Q: What does HSE06 give for InAl4As4Sb (No. 8)?
A: The volume of the unit cell is 503.3 Å³ and the number of formula units Z is 2.

Task: estimate the PET-OMAD-S (machine-learned potential) result for Ba2BiI (No. 166).
Answer: volume of the unit cell (hexagonal axes, Z = 3) 540.3 Å³

Q: What does r2SCAN+rVV10 give for PdRe2O8 (No. 147)?
A: The volume of the unit cell (11 atoms) is 175.8 Å³.

Task: estimate the r²SCAN result for MnPd5P (P4/mmm).
Answer: volume of the unit cell (Z = 1) 104.4 Å³

Task: estimate the PBE result for ZrTaGe2 (Pmmm).
Answer: volume of the unit cell 72.55 Å³ and number of formula units Z 1

Q: What does HSE06 give for BeCu2GeO4 (No. 82)?
A: The volume of the unit cell (Z = 2) is 164.9 Å³.

Q: What does LDA give for Pb3HfSn2O9 (No. 65)?
A: The volume of the unit cell (Z = 2) is 400.0 Å³.

Task: estimate the r²SCAN result for LaY3 (No. 194).
Answer: volume of the unit cell 282.2 Å³ and number of formula units Z 2

Q: What does r2SCAN+rVV10 give for MnCr2S4 (No. 12)?
A: The volume of the unit cell (14 atoms) is 240.0 Å³ and the volume per atom is 17.14 Å³.

Task: estimate the HSE06 result for Rb2BaCd2Se4 (No. 12).
Answer: volume of the unit cell (Z = 2) 622.6 Å³ and volume per atom 34.59 Å³

Q: What does PBE give for ordered Sc0.75Ga0.25N (No. 65)?
A: The volume of the unit cell (16 atoms) is 177.8 Å³ and the volume per atom is 11.12 Å³.

Task: estimate the r2SCAN+D3(BJ) result for Sc2Li (P21/m).
Answer: volume of the unit cell 132.0 Å³ and number of atoms in the cell 6

Q: What does SevenNet-0 (machine-learned potential) give for MgGeTl2In2O8 (Cm)?
A: The volume of the unit cell (28 atoms) is 418.0 Å³.

Task: estimate the PBE result for Pt6GeSi2 (P-62m).
Answer: volume of the unit cell (Z = 1) 137.3 Å³ and volume per atom 15.26 Å³

Q: What does SevenNet-l3i5 (machine-learned potential) give for HfZrNb2O8 (No. 25)?
A: The volume of the unit cell is 131.4 Å³ and the number of formula units Z is 1.

Q: What does r²SCAN give for Ti3TaN (No. 221)?
A: The volume of the unit cell is 72.44 Å³ and the number of atoms in the cell is 5.

Q: What does SevenNet-0 (machine-learned potential) give for Cr2NF2Cl (Pmmm)?
A: The volume of the unit cell is 81.95 Å³ and the number of atoms in the cell is 6.

Q: What does r2SCAN+rVV10 give for Sc2O(OH)2Br2·H2O (No. 2)?
A: The volume of the unit cell is 327.8 Å³ and the number of formula units Z is 2.

Q: What does r²SCAN give for chalcopyrite NaPN2 (I-42d)?
A: The volume of the unit cell (16 atoms) is 171.7 Å³.

Task: estimate the r2SCAN+D3(BJ) result for TiSn3SSe7 (No. 156).
Answer: volume of the unit cell (Z = 1) 298.2 Å³

Task: estimate the PBEsol result for KScTi2O6 (I-42m).
Answer: volume of the unit cell 216.7 Å³ and number of formula units Z 2

Task: estimate the r2SCAN+D4 result for Hg3Bi2S2Cl8 (No. 12).
Answer: volume of the unit cell 802.0 Å³ and number of formula units Z 2

Q: What does PBEsol give for Ag4Cd2Si2SeS7 (Pm)?
A: The volume of the unit cell (16 atoms) is 350.2 Å³ and the volume per atom is 21.89 Å³.

Q: What does r²SCAN give for ZrNbSi (No. 139)?
A: The volume of the unit cell is 217.4 Å³ and the number of atoms in the cell is 12.

Q: What does PBEsol give for K2CaCdBiSb (I212121)?
A: The volume of the unit cell (24 atoms) is 826.5 Å³.

Q: What does r²SCAN give for Rb2Au2Pb (No. 15)?
A: The volume of the unit cell is 666.2 Å³ and the number of atoms in the cell is 20.

Q: What does PET-OMAD-S (machine-learned potential) give for RuCo2NiSi8 (No. 160)?
A: The volume of the unit cell (hexagonal axes) is 473.4 Å³ and the number of atoms in the cell is 36.

Q: What does PBEsol give for Hf2VRh9 (No. 164)?
A: The volume of the unit cell is 171.2 Å³, the number of atoms in the cell is 12 and the volume per atom is 14.27 Å³.

Task: estimate the PET-OMat-S (machine-learned potential) result for InGa2AlP4 (No. 111).
Answer: volume of the unit cell (8 atoms) 177.4 Å³ and volume per atom 22.17 Å³

Task: estimate the PBEsol result for AlGe2TaO6 (No. 225).
Answer: volume of the unit cell (40 atoms) 448.4 Å³

Task: estimate the PBEsol result for W2PtPd3 (No. 25).
Answer: volume of the unit cell 88.13 Å³ and number of atoms in the cell 6

Q: What does PET-MAD-S 1.6 (machine-learned potential) give for SnGe2N4 (No. 160)?
A: The volume of the unit cell (hexagonal axes) is 462.8 Å³ and the number of formula units Z is 6.